DFT results

hexagonal lanthana, aluminum incorporated on the lanthanum sublattice paired with zirconium incorporated on the lanthanum sublattice
functional: DFT (r2SCAN)
remark: the host may rearrange around Al_La–Zr_La(+2)
(+2/+1) CTL above the VBM: -0.16 eV

Rb2Hg3S4 [Ibam], S vacancy
functional: DD-RSH-CAM
(+2/0) CTL above the VBM: 1.54 eV
(+2/0) CTL below the CBM: 1.86 eV